Simulation summary

- CaSc2O4 in Fd-3m: diffusion Monte Carlo on cohesion (with LDA's fixed nodes, against r²SCAN) DMC correction to the cohesive energy -0.11 eV atom⁻¹
- BaCa₂P₂ (barium calcium phosphide) in P3̄m1, no. 164: diffusion Monte Carlo on cohesion (with LDA's fixed nodes, against r²SCAN+rVV10) DMC correction to the cohesive energy -0.27 eV atom⁻¹